Q: What does r2SCAN+rVV10 give for cubic Sc₂Rh₆B in Fm-3m, cubic?
A: The unit cell volume is 500.4 Å³, the number of formula units Z is 4 and the volume per atom is 13.90 Å³.

Q: What does r2SCAN+D4 give for monoclinic In₄Se₃S in Pm, monoclinic?
A: The cell volume (8 atoms) is 232.4 Å³.